Computed values

Calculations on Sc2AlSi2 [P4/mbm] with r2SCAN yield a density of states within about 0.4 eV of the Fermi level of 0.352 states/eV per atom. Calculations on a neutral Ga vacancy (site 1 of 3) in Ga3Y2Zn [No. 156] (24-site supercell) with LDA yield a density of states within about 0.4 eV of the Fermi level of 0.513 states/eV per atom. With PBEsol, we obtain for Ni4AlGaSi2Ge4 [P1] (2 + 2 superlattice) a density of states within about 0.4 eV of the Fermi level of 0.247 states/eV per atom. With optB88-vdW, we obtain for Hf on the Zr site (3-fold site) in AlC2Zr3 MAX phase (1/24 substitution) a density of states within about 0.4 eV of the Fermi level of 0.306 states/eV per atom.